First-principles data

Calculations on low-temperature clinopyroxene CrLiSi2O6 with r2SCAN+U yield a hole effective mass along the b axis of 8.6 mₑ and an effective hole mass along a direction tilted 20° from the normal to the b–c plane of 8.6 mₑ.
With r2SCAN, we obtain for orthorhombic FeMnZr (Amm2) a volume of 16 Å3/atom.
Calculations on antisite N on the O sublattice (N(O)) in K-phase YSiO2N (C2/c) (Wyckoff site 8f, x = 0.16, y = 0.48, z = 0.7) with r2SCAN with HSE06 band edges (remark: By its imaginary polar vibration the perfect crystal would distort at 0 K, and these numbers are for the undistorted form) yield a zero-phonon line energy E_ZPL for capture of an electron by the defect with charge 0 of 4.32 eV, a relaxation energy E_rel (electron capture, initial charge 0) of 1.62 eV, a mean energy of the phonons coupled to electron capture by a center of charge 0 of 60 meV, a vertical emission energy for radiative electron capture by the 0 state of 2.70 eV and a full width at half maximum of the emission band at room temperature for electron capture at charge 0 of 0.81 eV.
With r2SCAN+rVV10, we obtain for monoclinic C11H12O4 (Cc) a hole effective mass at 15° from the normal to the ab plane of 12 mₑ, a hole effective mass along the b axis of 20 mₑ and a mh* (15° from a) of 25 mₑ.
With r2SCAN shifted to the HSE06 gap, we obtain for monoclinic Ir3AcBa4O12 (C2/m) a calculated energy difference ΔE (absorption onset minus band gap) of 0.04 eV, a lowest photon energy with direct absorption coefficient α_dir ≥ 10 μm⁻¹ of 1.40 eV, a direct-transition absorption coefficient α(589 nm) of 12 per μm and a theoretical maximum power conversion efficiency of a 0.5 μm thick solar cell from direct absorption of 32.3 %.
Calculations on tetragonal Ni2CeAs2 (P4/nmm) with r2SCAN yield a Ce 5d projected DOS at the Fermi level (states/eV per Ce atom) of 0.28, a Ce 4f projected DOS at the Fermi level (states/eV per Ce atom) of 1.39, a Ni 3d projected DOS at the Fermi level (states/eV per Ni atom) of 0.44, an As 4s projected DOS at the Fermi level (states/eV per As atom) of 0.022 and an As 4p projected DOS at the Fermi level (states/eV per As atom) of 0.22.
With r2SCAN, we obtain for monoclinic Ca2Si5N8 (P21) a B of 143 GPa.
With r2SCAN+rVV10 with HSE06 band edges, we obtain for antisite Se on the Cd sublattice (Se(Cd)) in rhombohedral ordered CdSe0.25S0.75 (R3m) (3a site at x = 0, y = 0, z = 0.5, growth conditions giving the lowest defect formation energy) (remark: further charges may be stable) a defect formation energy with EF halfway between the VBM and CBM of 1.81 eV.
Calculations on rhombohedral ZnMg5O6 (R32) (+1% (0001) biaxial strain, out-of-plane dimension fixed) with M06-SX yield a calculated band gap of 4.6 eV.
With r2SCAN, we obtain for orthorhombic AgPd4Rh (Fddd) a Rh 4d projected DOS at the Fermi level (states/eV per Rh atom) of 1.20, a Pd 4d projected DOS at the Fermi level (states/eV per Pd atom) of 0.61 and an Ag 4d projected DOS at the Fermi level (states/eV per Ag atom) of 0.15.
Calculations on orthorhombic Pt2PdCa3 (Cmmm) with r2SCAN yield a mean Bader basin volume V_Bader of Ca of 12.8 Å^3, a mean Bader basin volume V_Bader of Pd of 27.5 Å^3 and a mean Bader basin volume V_Bader of Pt of 30.1 Å^3.
With strained cells' stresses (r2SCAN+rVV10), we obtain for monoclinic Al2Ca3P4 (C2/c) a longitudinal elastic stiffness given to AMSET of 118 GPa.